{"formula": "InLa5Mg2", "sg": "I4/mmm", "xc": "r2SCAN meta-GGA", "states at the Fermi level [per eV per atom]": 1.20}
{"formula": "CsF6HfIn", "sg": "P312", "xc": "r2SCAN meta-GGA", "mean Bader basin volume (Cs) [Å³]": 39.1, "mean Bader basin volume (In) [Å³]": 31.5, "mean Bader basin volume (Hf) [Å³]": 9.8, "mean Bader basin volume (F) [Å³]": 18.4}
{"formula": "Ba2GaNi", "sg": "R3m", "xc": "DFT (PBEsol)", "bulk modulus [GPa]": 17}
{"formula": "AcFeO6Pb2", "sg": "R3", "xc": "r2SCAN+U", "net moment [μB per atom]": 0.00}
{"formula": "BaGa5Ni2", "sg": "Immm", "xc": "PBEsol+DMFT at 600 K with a fixed double counting, paramagnetic", "paramagnet's gap by DMFT [eV]": 0.0, "mass enhancement by DMFT": 1.09, "electronic heat capacity coefficient γ by DMFT, per formula unit [mJ/(mol K²)]": 6.3, "largest instantaneous local moment along one axis by DMFT [μB]": 0.97, "paramagnet's largest lasting local moment along one axis by DMFT [μB]": 0.04}
{"formula": "Ba3S2Se", "sg": "Immm", "xc": "r2SCAN+rVV10", "rms displacement along one axis at 0 K (Ba) [Å]": 0.040, "rms displacement along one axis at 0 K (Se) [Å]": 0.046, "rms displacement along one axis at 0 K (S) [Å]": 0.058}
{"formula": "AsS5Sc5", "sg": "C2/m", "xc": "r2SCAN meta-GGA", "permittivity at 633 nm (ε1)": 4.3, "permittivity at 633 nm (ε2)": 1.4}
{"formula": "Cs3F7Sr2", "sg": "I4/mmm", "xc": "HSE06 hybrid DFT", "calculated band gap [eV]": 7.88}
{"formula": "β-PaH3", "sg": "Pm-3n", "case": "(100) surface, ending in half a plane of H over 2 H and Pa3H4", "xc": "r2SCAN meta-GGA", "work function [eV]": 3.37}
{"formula": "Y4PTeSe2", "sg": "P2/m", "xc": "r2SCAN+rVV10", "daylight through a 10 nm film [%]": 69, "width of hyperbolic range [eV]": 0.50, "mean interband ε2 from 800 to 2500 nm": 14}
{"formula": "InNSc2Y", "sg": "P4/mmm", "xc": "PET-OMAD-S (machine-learned potential)", "energy of formation [eV per atom]": -1.18}
{"formula": "TiCoZnAl", "sg": "F-43m", "xc": "r2SCAN meta-GGA", "sunlight absorbed by an opaque piece [%]": 45, "daylight through a 10 nm film [%]": 21, "mean interband ε2 from 800 to 2500 nm": 34}
{"formula": "Au2Cu4La3", "sg": "C2/m", "xc": "r2SCAN meta-GGA", "elastic constant (C46) [GPa]": 2.8}
{"formula": "ordered YSn0.5Si0.5", "sg": "Amm2", "xc": "r2SCAN meta-GGA", "absorption of a small sphere in water (400 to 700 nm) [μm²/μm³]": 12, "absorption of a small sphere in water (700 to 1350 nm) [μm²/μm³]": 7.7}
{"formula": "Ir5CuAl4", "sg": "P4/mmm", "xc": "DFT (PBEsol)", "density of states within about 0.2 eV of the Fermi level [states/eV per atom]": 0.281, "shear modulus (Hill average) [GPa]": 129.3, "Young's modulus (Hill average) [GPa]": 330.7, "elastic constant C11 [GPa]": 402.1, "elastic constant C12 [GPa]": 171.1, "elastic constant C13 [GPa]": 177.8}
{"formula": "Cr2MnSSe3", "sg": "Cm", "xc": "r2SCAN meta-GGA", "mean electron mass [electron masses]": 1.00}
{"formula": "GaK3Se3", "sg": "P21/c", "xc": "r2SCAN+rVV10", "bulk over shear modulus": 2.96, "longitudinal sound speed [km/s]": 2.93, "transverse sound speed [km/s]": 1.41, "mean sound speed [km/s]": 1.59, "Debye temperature [K]": 152, "minimum lattice thermal conductivity [W/(m K)]": 0.33}
{"formula": "AuHf4Rh", "sg": "P4/mmm", "xc": "r2SCAN meta-GGA", "plasma frequency [eV]": 3.94, "rms Fermi velocity [×10⁵ m/s]": 4.84, "resistivity times mean free path [×10⁻¹⁶ Ω m²]": 15.9, "lowest plasma frequency [eV]": 2.61, "highest plasma frequency [eV]": 4.45, "resistivity times mean free path along best axis [×10⁻¹⁶ Ω m²]": 12.5}
{"formula": "Ge2Pd6Sc", "sg": "P-62m", "xc": "HISS", "calculated band gap [eV]": 0.00}
{"formula": "B4CrTi", "sg": "P6/mmm", "case": "cell parameters taken from MnCrB4", "xc": "PBEsol+DMFT", "largest lasting moment of a d shell in the paramagnet [μB]": 0.430, "largest instantaneous moment of a d shell [μB]": 1.907, "mass enhancement of the quasiparticles": 1.340}
{"formula": "Ni2ZnSi2", "sg": "P-3m1", "xc": "r2SCAN, harmonic", "top of the phonon spectrum by r2SCAN [cm⁻¹]": 431, "lowest phonon among the waves that double the cell (negative if imaginary) by r2SCAN [cm⁻¹]": 72, "ratio of the lowest phonon gap's upper edge to its lower (1 if there is no gap) by r2SCAN": 1.33, "harmonic heat capacity per volume at 298 K by r2SCAN [MJ/(m³·K)]": 2.962}
{"formula": "BaLaAgSe3", "sg": "Cmcm", "xc": "r2SCAN+rVV10", "bulk modulus [GPa]": 46}
{"formula": "Al4Co5V", "sg": "P4/mmm", "xc": "r2SCAN meta-GGA", "elastic constant (C11) [GPa]": 284, "elastic constant (C12) [GPa]": 115, "elastic constant (C13) [GPa]": 144, "elastic constant (C33) [GPa]": 268, "elastic constant (C44) [GPa]": 147, "elastic constant (C66) [GPa]": 146}
{"formula": "CaS(100) (Fm-3m) grown on CaSnO3(010) (Pnma)", "xc": "r2SCAN+rVV10", "work of separation [J/m²]": 1.99, "shortest distance across [Å]": 2.32, "interface dipole [eV]": -0.512}